Simulation summary

| crystal | space group | case | functional | remark | result |
|---|---|---|---|---|---|
| CaSc₃Ga₄ | No. 123 | - | DFT-r2SCAN | - | Re(ε) at 633 nm 2.9; imaginary part of the dielectric function at 633 nm 25 |
| LaAuOS | No. 67 | - | DFT-r2SCAN | - | theoretical energy band gap 1.25 eV |
| Ba₇LaMnNb₁₅O₄₈ | No. 1 | - | DFT-r2SCAN | - | formation enthalpy -3.08 eV/atom |
| Ba3In2O6 | I4/mmm | - | DFT-r2SCAN | - | lowest q = 0 optical phonon frequency ν_opt (minus sign if imaginary) 59.92 1/cm; direction-averaged optical dielectric constant 4.239; orientationally averaged refractive index in the long-wavelength limit 2.059 |
| NaHf2(AsO4)3 | R-3c | - | DFT-r2SCAN | - | average partial charge on sodium by Bader partitioning 0.91 e; average partial charge on hafnium by Bader partitioning 2.83 e; average partial charge on arsenic by Bader partitioning 2.94 e; average partial charge on oxygen by Bader partitioning -1.28 e |
| ScTaPt₄Ga₂ | No. 187 | - | N12 | - | electronic DOS in a window of about ±0.2 eV centered on the Fermi energy 0.476 states/eV per atom |
| CuAu-ordered Ga2AsP | P-4m2 | As on Ga's site, in the growth that favours it most | r2SCAN with HSE06 band edges | further charges may be stable | formation energy E_f of the defect with charge +2 for a Fermi level at the top of the valence band 0.47 eV; formation energy E_f of the defect with charge +1 for a Fermi level at the top of the valence band 0.87 eV; formation energy E_f of the defect with charge 0 for a Fermi level at the top of the valence band 1.69 eV |
| Ge2Sb2Se5 | P-3m1 | - | r2SCAN+rVV10 | - | electric field gradient V_zz at Ge 0.121 ×10²¹ V/m²; EFG asymmetry parameter η at the Ge site 0.00; Ge quadrupolar coupling constant C_Q (absolute value) 0.572 MHz; Ge NQR frequency ν_NQR (highest line) 0.095 MHz; electric field gradient V_zz at Sb -1.56 ×10²¹ V/m²; EFG asymmetry parameter η at the Sb site 0.00 |
| Au₃SnBi₂ | No. 63 | - | r2SCAN+rVV10 | - | mass per unit volume 12.81 g/cm³; energy above the lowest-energy combination of other phases -2 meV atom⁻¹; cohesive energy 3.38 eV/atom; N(E_F) 0.39 per eV per atom |
| Ca₂PtO₄ | No. 55 | - | DFT-r2SCAN | - | density-of-states mass of conduction electrons 3.4 m_e; effective density of states at the conduction band edge at 300 K 1.5e+20 cm^-3; CB1–CB2 separation 0.00 eV; hole mass 2.1 m_e; hole density-of-states effective mass 2.7 m_e; VB effective density of states at 300 K 1.1e+20 cm^-3 |
| Ni₆Pt₅Cu | No. 71 | - | DFT-r2SCAN | - | 3d-projected local density of states at the Fermi level per eV per nickel atom 1.49; 5d-projected local density of states at the Fermi level per eV per platinum atom 0.65; 3d-projected local density of states at the Fermi level per eV per copper atom 0.29 |
| La₂Br₅ | No. 11 | - | r2SCAN+rVV10 | - | E above hull 0.0 meV atom⁻¹; cohesive energy 4.48 eV/atom; mass per unit volume 5.02 g/cm³ |
| Tl₃VO₄ | No. 44 | - | DFT-r2SCAN | signs depend on the cell's orientation | SHG tensor component d32 4.55 pm/V; SHG tensor component d31 -2.53 pm/V; SHG tensor component d33 1.04 pm/V |
| CrOCl | No. 59 | - | HSEsol | - | m_spin(Cr) 2.45 Bohr magnetons |
| Rb₂Y₂Te₃Se | No. 156 | - | r2SCAN shifted to the HSE06 gap + spin-orbit coupling | - | theoretical offset of the absorption onset above the band gap 1.00 eV; lowest photon energy with direct absorption coefficient α_dir ≥ 10 μm⁻¹ 2.78 eV; 589 nm absorption coefficient due to k-conserving transitions 0.00 per μm; maximum theoretical PV efficiency for a 0.5-micrometer-thick absorber (direct absorption only) 5.8 % |
| Na₂Sc₂RhO₆ | No. 12 | - | DFT-r2SCAN | - | E above hull 60 meV atom⁻¹; cohesive energy 5.44 eV/atom; mass per unit volume 4.09 g/cm³ |
| Rh₃Ir₂Al₅ | No. 166 | - | DFT-r2SCAN | - | total magnetic moment per atom 0.00 μB per atom |
| SnNi₅ | No. 189 | - | DFT-HSE06 | doubtful: the cell isn't fully relaxed | formation enthalpy -0.13 eV/atom |
| NbCrN | No. 129 | biaxial ε_∥ = +0.8%, (100) plane | DFT-HSE06 | - | electronic DOS in a window of about ±0.2 eV centered on the Fermi energy 0.271 states/eV per atom |
| BaCu2GaSn | P4/nmm | - | DFT-r2SCAN | - | (ρλ)_max (worst transport axis) 62.1 ×10⁻¹⁶ Ω m² |
| V₂GaS₄ | No. 141 | - | DFT-PBEsol | - | bulk modulus B_0 96 GPa |
| La₅ZnAl₄ | No. 123 | - | DFT-r2SCAN | - | Drude plasma energy ħΩ_p 3.04 eV; rms electron group velocity at E_F 3.93 ×10⁵ m/s; ρ_0 × λ 25.9 ×10⁻¹⁶ Ω m²; ħω_p,min 2.85 eV; ħω_p (max) 3.12 eV; figure of merit ρλ along the optimal transport axis 23.6 ×10⁻¹⁶ Ω m² |
| Mg₅Pd₂In₄ | No. 55 | - | DFT-r2SCAN | - | total magnetic moment per atom 0.00 μB per atom |
| NbZr₂SiC₄ | No. 156 | - | DFT-PBEsol | - | atomic volume 14.0 Å3/atom |